[DFT-r2SCAN] CoNi₂ [#71]: ΔHf = 0.0 eV atom⁻¹
[DFT-r2SCAN] LaOsSi₃ [#107]: ΔHf = -0.7 eV atom⁻¹
[DFT-PBE] VCoB [#62]: ΔHf = -0.6 eV atom⁻¹
[DFT-r2SCAN] LiNb₃O₂N₂ [#194]: ΔHf = -1.9 eV atom⁻¹
[DFT-PBEsol] WCoB [Pnma]: ΔHf = -0.5 eV atom⁻¹